Calculated properties

| compound | symmetry | functional | result |
|---|---|---|---|
| tetragonal In₂CuAgS₄ | I4̄2m | r²SCAN | energy above the hull (EAH) 6 meV atom⁻¹; cohesive energy per atom 3.52 eV/atom; D_calc 4.82 g/cm^3 |
| tetragonal RuRb₂Cl₅F | I4mm | r2SCAN+rVV10 | energy above the hull (EAH) 12 meV atom⁻¹; cohesive energy per atom 3.50 eV/atom; D_calc 3.39 g/cm^3 |
| LiClO4·H2O | C2/c | r²SCAN | energy above the hull (EAH) 34 meV atom⁻¹; cohesive energy per atom 3.21 eV/atom; D_calc 2.28 g/cm^3 |
| monoclinic VP₂O₇ | P2₁/c | r2SCAN+U | energy above the hull (EAH) 0.0 meV atom⁻¹; D_calc 2.98 g/cm^3 |
| ScPSe4 | C2/m | r2SCAN+rVV10 | energy above the hull (EAH) 0.0 meV atom⁻¹; cohesive energy per atom 3.95 eV/atom; D_calc 4.20 g/cm^3 |
| monoclinic V₂Se₉ | C2/c | r2SCAN+rVV10 | energy above the hull (EAH) 0.0 meV atom⁻¹; cohesive energy per atom 3.58 eV/atom; D_calc 4.98 g/cm^3 |
| monoclinic C₁₀H₁₉NO | P2₁ | r2SCAN+rVV10 | energy above the hull (EAH) 74 meV atom⁻¹; cohesive energy per atom 4.39 eV/atom; D_calc 1.21 g/cm^3 |
| monoclinic AlFrS₂ | C2/c | r2SCAN+rVV10 | energy above the hull (EAH) 0.0 meV atom⁻¹; D_calc 4.18 g/cm^3; SOC-corrected formation energy -1.532 eV/atom |